Computed values

compound	symmetry	system	method	remark	result
Hf5Ir3	#193	gold on the iridium site, 16.7% Au	r2SCAN	-	density of states within about 0.4 eV of the Fermi level 0.811 states/eV per atom
TaNb2Si6	#24	I212121 order with 33% unlike pairs	PBEsol	-	density of states within about 0.4 eV of the Fermi level 0.322 states/eV per atom; energy relative to the C222 order 0.084 meV/atom
half-Heusler UNiSn	-	zinc on the nickel site, 1 in 8	HSE06	doubtful: the cells may be in different spin or electronic states, so their differences needn't come from the stated change	density of states within about 0.4 eV of the Fermi level 0.327 states/eV per atom
Sr3HfAl2O9	#164	gallium on the aluminum site, 16.7% Ga	PBEsol	-	density of states within about 0.4 eV of the Fermi level 0.610 states/eV per atom
Mn2GeSiAs4	#82	-	PBEsol	not the ground state	density of states within about 0.4 eV of the Fermi level 0.569 states/eV per atom; spin polarisation near the Fermi level -17.99 %; largest spin moment on one atom 3.660 μB
La4CoCl5	#12	-	PBEsol	-	density of states within about 0.4 eV of the Fermi level 0.599 states/eV per atom
RuNi4Si10	#166	-	rev-vdW-DF2	-	density of states within about 0.4 eV of the Fermi level 0.278 states/eV per atom
AgInSe2	R-3m	Te substituting for Se, 1 in 26	PBEsol	-	density of states within about 0.4 eV of the Fermi level 0.360 states/eV per atom
Sr2NiO2Cl2	#139	spins ferromagnetic	r2SCAN	-	density of states within about 0.4 eV of the Fermi level 0.244 states/eV per atom; spin polarisation near the Fermi level -58.71 %; largest spin moment on one atom 1.034 μB
CaAuZn2Ge	I4mm	neutral Zn vacancy, 25-atom cell	HISS	-	density of states within about 0.4 eV of the Fermi level 0.304 states/eV per atom
Hf2TiCN2	P-3m1	Zr substituting for Hf, 1 in 8	r2SCAN	-	density of states within about 0.4 eV of the Fermi level 0.326 states/eV per atom
4Ha-TaSe2	-	-1% biaxial strain in the (0001) plane	HSE06+D3(BJ)	-	density of states within about 0.4 eV of the Fermi level 0.538 states/eV per atom; energy relative to the unstrained cell 3.073 meV/atom; mean in-plane stress, positive in tension -2.482 GPa
In5GaAs3Bi3	#156	-	BEEF-vdW	-	density of states within about 0.4 eV of the Fermi level 0.130 states/eV per atom
L10 CoPt	#123	manganese on the platinum site, 12.5% Mn	PBEsol	-	density of states within about 0.4 eV of the Fermi level 1.264 states/eV per atom; spin polarisation near the Fermi level -42.33 %; net spin moment of the cell 20 μB; largest spin moment on one atom 3.116 μB
NbW2MoS8	#25	neutral sulfur vacancy (site 3 of 4), 24-atom cell	GFN1-xTB (tight binding)	-	density of states within about 0.4 eV of the Fermi level 0.246 states/eV per atom
NiSn2P3	#8	-	PBEsol	-	density of states within about 0.4 eV of the Fermi level 0.285 states/eV per atom